Computed values

| crystal | symmetry | system | theory | result |
|---|---|---|---|---|
| La2Ni3AuAs4 | No. 115 | - | r²SCAN | hull distance 43 meV atom⁻¹; energy of cohesion 4.53 eV atom⁻¹; total density of states (TDOS) at E_F 0.40 per eV per atom; band-structure Sommerfeld coefficient γ_band 9.4 mJ/(mol K²); ρ 8.73 g cm⁻³; formation energy with SOC -0.858 eV atom⁻¹ |
| HfRhPt4 | No. 12 | - | r²SCAN | hull distance 80 meV atom⁻¹; energy of cohesion 6.46 eV atom⁻¹; total density of states (TDOS) at E_F 0.73 per eV per atom; band-structure Sommerfeld coefficient γ_band 10.32 mJ/(mol K²); ρ 18.78 g cm⁻³; formation energy with SOC -0.683 eV atom⁻¹ |
| Hf2Pd3PtAu2 | C222 | - | PBEsol+DMFT | electronic heat capacity coefficient 5.488 mJ/(mol K²) |
| MoCrPd6 | No. 123 | - | r²SCAN | hull distance 21 meV atom⁻¹; energy of cohesion 4.32 eV atom⁻¹; total density of states (TDOS) at E_F 0.41 per eV per atom; band-structure Sommerfeld coefficient γ_band 7.68 mJ/(mol K²); ρ 10.99 g cm⁻³ |
| TaV3C4 | No. 221 | - | PBEsol+DMFT | electronic heat capacity coefficient 12.568 mJ/(mol K²) |
| BaVNiP2 | No. 119 | - | PBEsol+DMFT | electronic heat capacity coefficient 28.400 mJ/(mol K²) |
| V2Cu | No. 69 | +0.8% biaxial strain in the (001) plane | PBEsol+DMFT | electronic heat capacity coefficient 7.812 mJ/(mol K²) |
| Li2BaMg2Ge2 | No. 166 | - | r²SCAN | hull distance 0.0 meV atom⁻¹; energy of cohesion 2.85 eV atom⁻¹; total density of states (TDOS) at E_F 0.05 per eV per atom; band-structure Sommerfeld coefficient γ_band 0.91 mJ/(mol K²); ρ 3.59 g cm⁻³ |
| Sr2Ir4Sn3Ge | No. 115 | - | r²SCAN | hull distance 54 meV atom⁻¹; energy of cohesion 5.09 eV atom⁻¹; total density of states (TDOS) at E_F 0.46 per eV per atom; band-structure Sommerfeld coefficient γ_band 10.8 mJ/(mol K²); ρ 10.61 g cm⁻³; formation energy with SOC -0.501 eV atom⁻¹ |
| Mg6ZnCoO8 | No. 123 | - | r2SCAN+U | Cv (T = 50 K) 14 J/(mol K); Cv (T = 100 K) 83 J/(mol K); Cv (T = 200 K) 230 J/(mol K); Cv (T = 298 K) 304 J/(mol K); Cv (T = 600 K) 371 J/(mol K); Cv (T = 1000 K) 389 J/(mol K) |
| Y2Zn4Ga3Al | No. 115 | - | r²SCAN | hull distance 8 meV atom⁻¹; energy of cohesion 3.13 eV atom⁻¹; total density of states (TDOS) at E_F 0.23 per eV per atom; band-structure Sommerfeld coefficient γ_band 5.5 mJ/(mol K²); ρ 6.26 g cm⁻³ |
| Hf3TiN2 | No. 38 | - | r²SCAN | hull distance 35 meV atom⁻¹; energy of cohesion 6.91 eV atom⁻¹; total density of states (TDOS) at E_F 0.42 per eV per atom; band-structure Sommerfeld coefficient γ_band 5.94 mJ/(mol K²); ρ 11.59 g cm⁻³; formation energy with SOC -1.354 eV atom⁻¹ |